Simulation summary

When a (001)-oriented surface of γ-Nb4N3 (space group I4/mmm) (terminated by Nb2N over Nb) is calculated with r2SCAN, the work function φ is 3.2 eV.

We ran HSE06 on a Eu atom occupying a Ga lattice site in ordered GaAs0.25P0.75 (space group P-43m) and found that its E(0/-1) - E_VBM is 0.84 eV and its E_CBM - E(0/-1) is 1.10 eV.

When an Al atom occupying a Ga lattice site (7-fold site) in Ba4Ga2O (space group P21/m) (1 in 8) is calculated with r2SCAN, the lattice constant a is 8.125 Å, the b lattice parameter is 7.437 Å, the c is 8.891 Å, the mean distance between the dopant and the closest atom is 2.591 Å and the relative change in mean atomic volume is 0.563 %.

When Ga2Al4P3Sb3 (space group P-4m2) is calculated with TASK, the m_e* is 0.23 m0.